Calculated properties

hybrid DFT (HSE06) gives Nb3Ta4 (space group #166) a volume of 18 Å³ per atom. r2SCAN+U predicts that CuCrP2O8 (space group #11) (calculated at 600 K) has a median free path (heat carriers) of 20 nm, a median speed (heat carriers) of 3.6 km/s and a median lifetime (heat carriers) of 5.7 ps. r2SCAN+rVV10 gives amorphous Sn45Zn23Ge21Si11 oxide (remark: a learned potential made the glass) a Cahill-Pohl minimum thermal conductivity at 300 K of 0.92 W/(m K), a Cahill-Pohl minimum thermal conductivity at high temperature of 1.0 W/(m K), a longitudinal speed of sound of 4.88 km/s and a transverse speed of sound of 2.62 km/s. r2SCAN+rVV10 gives C17H11N5O2 (space group #2) a mean Bader charge (C) of 0.16 e, a mean Bader charge (H) of 0.10 e, a mean Bader charge (O) of -0.51 e and a mean Bader charge (N) of -0.55 e.